At the r2SCAN shifted to the HSE06 gap + spin-orbit coupling level, rubidium lanthanum bismuth telluride (Rb2LaBiTe4) (P2/m) shows a refractive index at long wavelengths of 2.89, an electronic permittivity of 8.32, a refractive index at 589 nm of 3.85, a birefringence at long wavelengths of 0.374, a birefringence at 589 nm of 1.077 and an onset of direct absorption at 1 per μm of 1.68 eV.

According to DFT (r2SCAN), substitutional La on the Ti site in B2 TiRu (substituted fraction x = 1/16) has a density of states within about 0.4 eV of the Fermi level of 0.341 states/eV per atom.

According to DFT (r2SCAN), Au3In4 intermetallic (C2/m) has a mean Bader basin volume (Au) of 25.2 Å³ and a mean Bader basin volume (In) of 21.2 Å³.

At the Meep, on r2SCAN+U with the gap of HSE06 level, β-divanadium pentoxide shows a wire-grid extinction ratio at 248 nm of 42.4 dB and a wire-grid transmittance at 248 nm of 40 %.

At the r2SCAN+rVV10 level, C12H28N6NiO6 (P-1) shows an elastic constant (C24) of -0.3 GPa, an elastic constant (C25) of 0.0 GPa, an elastic constant (C26) of 0.9 GPa, an elastic constant (C34) of -4.9 GPa, an elastic constant (C35) of -2.5 GPa and an elastic constant (C36) of -0.3 GPa.

At the DFT (r2SCAN) level, MgRhIrSi (F-43m) shows a unscreened plasma energy of free electrons of 4.41 eV, a lowest plasmon of 19.76 eV, a sunlight absorbed by an opaque piece of 48 %, a daylight through a 10 nm film of 29 % and a mean interband ε2 from 800 to 2500 nm of 25.

At the DFT (r2SCAN) level, SrCaIr2N2 (P-4m2) shows an electrons per atom (filled shells, Ir 5d) of 7.7, a band centre from the Fermi level (filled shells, Ir 5d) of -2.58 eV, an electrons per atom (filled shells, N 2p) of 4.3 and a band centre from the Fermi level (filled shells, N 2p) of -5.01 eV.

At the DFT (PBEsol) level, yttrium gallium silicide (Y2GaSi) (Pm) (remark: doubtful: it relaxed to a cell whose proportions differ from the given one's by over 8%) shows a computed band gap of 0.00 eV.

According to GAM, CdHgSTe (Pmm2) (+0.8% biaxial strain in the (001) plane) has a computed band gap of 0.00 eV.

At the r2SCAN+U level, calcium nickel oxide (Ca6Ni5O15) (P2_1) shows a net moment of 0.00 μB per atom.

According to DFT (r2SCAN), chalcopyrite cadmium tin diphosphide has a lattice thermal conductivity in its best direction at 300 K by the Boltzmann equation in r2SCAN of 17.61 W/(m K).

At the r2SCAN+rVV10 level, P2O5-doped Al2O3 glass (22 mol% P2O5) (remark: a learned potential made the glass) shows a Cahill-Pohl minimum thermal conductivity at 300 K of 1.3 W/(m K), a Cahill-Pohl minimum thermal conductivity at high temperature of 1.6 W/(m K), a longitudinal speed of sound of 7.00 km/s and a transverse speed of sound of 3.93 km/s.

At the hybrid DFT (HSE06) level, RbCmTe4 (P4/nbm) shows a computed band gap of 0.81 eV.

According to DFT (r2SCAN), Y3Pd4In4 intermetallic (Immm) has a field gradient Vzz (In) of -9.62 ×10²¹ V/m², a field gradient's asymmetry (In) of 0.26, a quadrupole coupling size (In) of 180 MHz and a highest NQR line (In) of 29.8 MHz.

According to r2SCAN+rVV10 shifted to the HSE06 gap, sodium lithium neptunium selenide (Na2LiNp3Se6) (C2/m) has a refractive index at long wavelengths of 2.62, an electronic permittivity of 6.89, a refractive index at 589 nm of 3.09, a birefringence at long wavelengths of 0.453, a birefringence at 589 nm of 0.870 and an onset of direct absorption at 1 per μm of 1.61 eV.

At the DFT (r2SCAN) level, the complex formed by substitutional N on the O site and substitutional N on the O site in rhombohedral lanthanum aluminium oxide (R-3c) shows a metastable transition level above valence band (0/-1) of 1.75 eV and a metastable transition level above valence band (-1/-2) of 1.80 eV.